First-principles data

Crystal	Symmetry	Functional	Remark	SrF2–SrCl2 mixing energy (Fm-3m endmembers as reference) [meV per atom]
Sr4Cl7F	P-43m, no. 215	GGA-PBEsol	doubtful: the cell and its end members may not have kept one structure	60.40